DFT results

G0W0@PBEsol predicts that Ni2Ga2Al (space group P-3m1) (start: PBEsol) has a lifetime of electrons at 2 eV by G0W0 from PBEsol of 12.9 fs, an inelastic mean free path of electrons at 2 eV by G0W0 from PBEsol of 9.4 nm, a lifetime of holes at 2 eV by G0W0 from PBEsol of 8.5 fs, an inelastic mean free path of holes at 2 eV by G0W0 from PBEsol of 1.1 nm and an inelastic mean free path of electrons at 5 eV by G0W0 from PBEsol of 3.3 nm.